crystal & symmetry & functional & remark & result & measured \\
\hline
ordered Sr2Hf0.5Ti0.5O4 & P4/mbm, no. 127 & the RPA on formation and cohesion (on r2SCAN's orbitals) & from hcp Ti & formation energy by the RPA -3.39 eV per atom & - \\
HfNi6Si (hafnium nickel silicide) & P4/mmm, no. 123 & the RPA on formation and cohesion (on r2SCAN's orbitals) & - & formation energy by the RPA -0.39 eV per atom; cohesive energy by the RPA 4.94 eV per atom & - \\
Bi4SnTe7 & P-3m1 & the RPA on formation and cohesion (on r2SCAN's orbitals) & from white Sn & formation energy by the RPA -0.253 eV per atom & formation enthalpy -255.8 kJ/mol, or -0.2209 eV/atom (298 K, EMF) \\
La5Sb4S & I4/m, no. 87 & the RPA on formation and cohesion (on r2SCAN's orbitals) & - & formation energy by the RPA -1.55 eV per atom & - \\